crystal & symmetry & method & formation energy [eV per atom] \\
\hline
BeZn3SeTeS2 & Pmm2 & LDA & -0.71 \\
TlYGeCl6 & P312 & r2SCAN+rVV10 & -1.76 \\
manganese palladium antimonide (Mn2Pd5Sb) & Pbam & r2SCAN & -0.48 \\
MgIn2GeO6 & R3 & RPA@r2SCAN & -2.10 \\